Computed values

Crystal; Space group; Functional; Result
yttrium silver selenide (YAgSe₂); P2₁2₁2₁, no. 19; DFT-r2SCAN; "average Ag vibrational frequency ωav 67 1/cm; average Y vibrational frequency ωav 133 1/cm; average Se vibrational frequency ωav 136 1/cm"
MgMnB2O5; P-1; r2SCAN+U; "average Mg vibrational frequency ωav 316 1/cm; average Mn vibrational frequency ωav 193 1/cm; average B vibrational frequency ωav 903 1/cm; average O vibrational frequency ωav 513 1/cm"
MoO(P2O7); C2/m; r2SCAN+rVV10; "average Mo vibrational frequency ωav 284 1/cm; average P vibrational frequency ωav 632 1/cm; average O vibrational frequency ωav 516 1/cm"
chromium tin selenide (Cr₄SnSe₈); R3̄m, no. 166; DFT-r2SCAN; "average Cr vibrational frequency ωav 191 1/cm; average Sn vibrational frequency ωav 87 1/cm; average Se vibrational frequency ωav 136 1/cm"